monoclinic SrNb2V2O11 [Cm] by r2SCAN -> maximum clamped-ion Pockels coefficient 0.66 pm/V
trigonal La3Zn3Ge2SbO14 [P321] by r2SCAN -> maximum clamped-ion Pockels coefficient 0.78 pm/V
Sr2Bi2O5 [Ima2] by r2SCAN -> maximum clamped-ion Pockels coefficient 0.76 pm/V